First-principles data

P-type carriers in In6MoO12 (R-3, No. 148) was studied in r2SCAN + spin-orbit coupling (remark: The holes are so heavy that they may hop rather than move in bands, which the calculation assumes), where its peak relaxation-time-normalized power factor at 300 K equals 10 ×10¹⁰ W/(m K² s), its peak relaxation-time-normalized power factor at 600 K equals 15 ×10¹⁰ W/(m K² s) and its peak relaxation-time-normalized power factor at 900 K equals 17 ×10¹⁰ W/(m K² s).
Within HSE06 + spin-orbit coupling, p-type carriers in MgIn2GeN4 (I-42m, No. 121) is found to have a peak relaxation-time-normalized power factor at 300 K of 18 ×10¹⁰ W/(m K² s), a peak relaxation-time-normalized power factor at 600 K of 54 ×10¹⁰ W/(m K² s) and a peak relaxation-time-normalized power factor at 900 K of 83 ×10¹⁰ W/(m K² s).